Calculations on TlV₃O₉ in C2/c with r²SCAN yield a volume of the conventional unit cell of 902.2 Å³ and a number of atoms in the cell of 52.